Calculated properties

Within r²SCAN, Cs<sub>2</sub>CuAgC<sub>4</sub> (I4/mmm) is found to have a unit cell volume (16 atoms) of 469.4 Å³. ThHfN<sub>2</sub> (Pnma) was studied in r²SCAN, where its conventional cell volume (Z = 4) equals 232.6 Å³ and its volume per atom equals 14.54 Å³. Sr<sub>3</sub>HfTi<sub>2</sub>O<sub>9</sub> (P-3m1) was studied in DFT-LDA, where its cell volume V (15 atoms) equals 181.8 Å³. FeCr2O8(NO2) (C2/m) was studied in r2SCAN+U+rVV10, where its conventional cell volume equals 346.9 Å³, its number of atoms in the cell equals 28 and its volume per atom equals 12.39 Å³. tetragonal CsPb2Cl5 (I4/mcm) was studied in GGA-PBE, where its volume of the unit cell equals 973.2 Å³ and its number of formula units Z equals 4. Within DFT-LDA, CsNa<sub>2</sub>CuS<sub>2</sub> (I4/mmm) is found to have a unit-cell volume (12 atoms) of 311.0 Å³. K<sub>2</sub>GeBr<sub>4</sub> (Fdd2) was studied in r2SCAN+rVV10, where its cell volume V (Z = 8) equals 1880 Å³. Y<sub>7</sub>MgZr<sub>8</sub>N<sub>16</sub> (P-1) was studied in r²SCAN, where its unit cell volume equals 415.0 Å³ and its number of atoms in the cell equals 32. Pb<sub>2</sub>CGe (R3m) was studied in PET-MAD-S 1.6 (machine-learned potential), where its conventional cell volume (hexagonal axes, 12 atoms) equals 303.0 Å³. Be<sub>2</sub>Si<sub>2</sub>AsP<sub>3</sub> (C2) was studied in r2SCAN+rVV10, where its conventional cell volume (16 atoms) equals 273.9 Å³. Within r²SCAN, CaAlSi (I41md) is found to have a unit cell volume (Z = 4) of 264.0 Å³. Pb<sub>4</sub>SeS<sub>2</sub>Te (C2/m) was studied in GGA-PBEsol, where its cell volume equals 450.4 Å³ and its number of formula units Z equals 2. SbAsTe2Se (R3m) was studied in r2SCAN+rVV10, where its conventional cell volume (hexagonal axes, 15 atoms) equals 432.3 Å³. MgMnPF (P4/nmm) was studied in r²SCAN, where its unit cell volume equals 144.1 Å³ and its number of formula units Z equals 2. Within PET-OMat-S (machine-learned potential), Mg<sub>2</sub>Sc<sub>2</sub>Mn (I4/mmm) is found to have a unit-cell volume of 205.3 Å³, a number of formula units Z of 2 and a volume per atom of 20.53 Å³. ZrPt<sub>3</sub>Si<sub>3</sub>Ge (Pm) was studied in GGA-PBE, where its unit cell volume equals 131.8 Å³, its number of formula units Z equals 1 and its volume per atom equals 16.47 Å³. Within DFT-LDA, TiSi<sub>2</sub>O<sub>6</sub> (C2) is found to have a unit cell volume of 228.4 Å³ and a number of formula units Z of 2. Cu<sub>2</sub>CdPbS<sub>4</sub> (I-42m) was studied in PET-MAD-S 1.6 (machine-learned potential), where its conventional cell volume equals 352.8 Å³ and its number of atoms in the cell equals 16. orthopyroxene manganese metagermanate was studied in r²SCAN, where its unit cell volume (80 atoms) equals 979.2 Å³. Within r2SCAN+rVV10, SrRhGe (P4/nmm) is found to have a cell volume (Z = 2) of 147.5 Å³. Within EAM (force field), Ag<sub>4</sub>Co (Ibam) is found to have a volume of the conventional unit cell of 332.6 Å³ and a number of atoms in the cell of 20. Within PBE+D2, AlBNP (P-6m2) is found to have a cell volume of 55.41 Å³ and a number of atoms in the cell of 4. Au6InSn (P4/mmm) was studied in revPBE, where its volume of the conventional unit cell equals 158.5 Å³ and its number of atoms in the cell equals 8. Y<sub>2</sub>ScGa<sub>6</sub> (P6/mmm) was studied in LAK, where its cell volume V (Z = 1) equals 187.2 Å³ and its volume per atom equals 20.80 Å³. Within AM05, Ba<sub>2</sub>TiSnO<sub>6</sub> (P4/mmm) is found to have a unit cell volume of 133.2 Å³, a number of atoms in the cell of 10 and a volume per atom of 13.32 Å³. sellaite (magnesium difluoride) was studied in PBE+D3, where its conventional cell volume (6 atoms) equals 66.78 Å³. Ta2NbC2N (Cm) was studied in HSE, where its volume of the unit cell equals 267.2 Å³ and its number of formula units Z equals 4. TeSO5 (P21) was studied in r2SCAN+rVV10, where its conventional cell volume (Z = 2) equals 191.9 Å³. YAlO<sub>3</sub> (yttrium monoaluminate) (R-3c) was studied in SevenNet-0 (machine-learned potential), where its unit cell volume (hexagonal axes) equals 312.3 Å³, its number of atoms in the cell equals 30 and its volume per atom equals 10.41 Å³. W<sub>3</sub>MoO<sub>8</sub> (Imm2) was studied in rev-vdW-DF2, where its unit-cell volume equals 277.9 Å³, its number of formula units Z equals 2 and its volume per atom equals 11.58 Å³. ZrSiC2 (P3m1) was studied in PET-MAD-S 1.6 (machine-learned potential), where its cell volume equals 214.2 Å³, its number of atoms in the cell equals 16 and its volume per atom equals 13.39 Å³. Within GGA-PBEsol, cubic potassium metaniobate is found to have a volume of the conventional unit cell of 63.02 Å³ and a number of atoms in the cell of 5.